DFT results

| crystal | space group | system | functional | remark | result |
|---|---|---|---|---|---|
| CdIn2Se4 (cadmium indium selenide) | I-42m | - | an independent-particle absorption spectrum (r2SCAN, shifted to r2SCAN+rVV10's gap) | - | calculated optical absorption edge minus bandgap 0.10 eV |
| MnFeSi2 | P21 | - | r2SCAN+DMFT at 600 K with a fixed double counting | - | DMFT-calculated visible light transmission (VLT) through a 10 nm metal layer 30 %; energy gap of the paramagnetic phase in the DMFT optical-response calculation 0.0 eV; DMFT optical conductivity integrated up to 0.5 eV, normalized to the band-structure value 91 %; optical absorption coefficient α at λ = 5000 nm (DMFT) 16.3 per μm; DMFT reflectance at 5000 nm 74 %; DMFT solar absorptance of a flat surface 53.7 % |
| La4CoPt | C2/c | - | DFT (r2SCAN) | - | (ρλ)_max (worst transport axis) 35.7 ×10⁻¹⁶ Ω m² |
| La7Te | Cmcm | - | DFT (r2SCAN) | - | cell volume per atom 37 A^3/atom |
| Ba2Cu(PO4)2 | C2/m | - | DFT (r2SCAN) | - | root-mean-square displacement of barium atoms along a at 298 K 0.086 Å; r.m.s. amplitude of vibration of barium parallel to the b axis at 298 K 0.093 Å; √⟨u_c²⟩ of Ba at 298 K 0.092 Å; root-mean-square displacement of copper atoms along a at 298 K 0.085 Å; r.m.s. amplitude of vibration of copper parallel to the b axis at 298 K 0.072 Å; √⟨u_c²⟩ of Cu at 298 K 0.097 Å |
| ScAl2 | P6/mmm | - | HSE03 | - | cell volume per atom 18 A^3/atom |
| CoMnTeO6 | P42nm | 600 K | r2SCAN+U | - | phonon thermal conductivity along the a axis 9.8 W/mK; κL along b 9.8 W/mK; lattice thermal conductivity κl in the c direction 11 W/mK |
| indium nitride (11-20) covered by rubidium hydride (100) | - | - | r2SCAN+rVV10 | - | interface separation energy 1.14 J m-2; shortest distance across the interface 2.04 Å; interfacial dipole -4.57 eV |
| KCdPaCl6 | P-31c | - | r2SCAN+rVV10 | - | Vzz at the K nucleus 0.82 ×10²¹ V/m²; (Vxx − Vyy)/Vzz at the K site 0.00; K quadrupolar coupling constant CQ (absolute value) 1.19 MHz; highest zero-field quadrupole resonance frequency of the K nuclei 0.595 MHz; Vzz at the Cd nucleus 2.20 ×10²¹ V/m²; (Vxx − Vyy)/Vzz at the Cd site 0.00 |
| ScSnF5 | Immm | - | DFT (r2SCAN) | - | calculated smallest valence-to-conduction band separation at the same k-point 4.19 eV; calculated SOC-corrected band gap 3.34 eV |
| Ag2TeO4 (silver tellurate) | Pbam | - | DFT (r2SCAN) | - | O 2p electron count per atom (filled states) 5.0; mean energy of the filled oxygen 2p states measured from the Fermi level -3.81 eV |
| amorphous Sb21In20Ge6Se53 | - | - | r2SCAN+rVV10 | a learned potential made the glass | density 5.44 g/cc |
| Sc2ZrSi2 | P4/mbm | - | DFT (r2SCAN) | - | Im ε_inter at ħω = 0.5 eV 63; Im ε_inter at ħω = 0.75 eV 57; Im ε_inter at ħω = 1 eV 31; Im ε_inter at ħω = 1.25 eV 15; Im ε_inter at ħω = 1.5 eV 14; Im ε_inter at ħω = 2 eV 13 |
| AgTlMnTe2 | F222 | pressurized to 1 GPa | hybrid DFT (HSE06) | - | calculated Eg 1.5 eV |
| PdAg4 | C2/m | - | DFT (r2SCAN) | - | cell volume per atom 17 A^3/atom |
| Sr2Bi2O2Se3 | C2/m | N_Se center, on the 2a site, fractional coordinates 0, 0, 0 | r2SCAN with HSE06 band edges | - | (+/-) thermodynamic transition level below the conduction band edge 1.56 eV |
| VAu4 | I4/m | - | DFT (r2SCAN) | - | phonon cut-off frequency ν_max 198 cm-1; mean phonon frequency 108 cm-1; Debye temperature from the first moment of the phonon density of states 208 K; width of the largest phonon bandgap 26 cm-1; vibrational energy at 0 K 20.1 meV/atom; constant-volume specific heat capacity at 298 K 0.145 J/(g K) |
| Mg3HgSe4 | Pmn21 | - | r2SCAN+rVV10 | - | electron effective mass along the a axis 0.20 m₀; me* along c 0.21 m₀; effective electron mass in the b direction 0.25 m₀ |
| BaSn4Bi2 | C2/m | - | r2SCAN+rVV10 | - | (ρλ)_max (worst transport axis) 21.8 ×10⁻¹⁶ Ω m² |
| YIn3S6 | P21/m | at 300 K | DFT (r2SCAN) | - | median phonon mean free path for heat conduction 20 nm; median heat-carrier speed 2.2 km s⁻¹; median relaxation time of heat-carrying phonons 8.6 ps |
| Al2Sn(BO3)2F2 | I41/amd | Sb on Sn's site, in the growth that favours it most | r2SCAN with HSE06 band edges | further charges may be stable | formation energy with the Fermi level at midgap 1.28 eV |
| Li3Cr2HfS6 | C2/m | - | DFT (r2SCAN) | - | formation energy per atom -1.4 eV/atom |
| non-crystalline B-H-N (31 at.% H and 8 at.% N, balance B, 1.175 g/cc) | - | - | r2SCAN+rVV10 | a learned potential made the glass | harmonic lattice specific heat CV at 500 K 1.99 J/(g K); harmonic lattice specific heat CV at 600 K 2.20 J/(g K) |
| BaSrPd4Ge2 | P-6m2 | - | DFT (r2SCAN) | - | Im ε_inter at ħω = 0.5 eV 10; Im ε_inter at ħω = 0.75 eV 4.4; Im ε_inter at ħω = 1 eV 4.7; Im ε_inter at ħω = 1.25 eV 5.5; Im ε_inter at ħω = 1.5 eV 11; Im ε_inter at ħω = 2 eV 8.2 |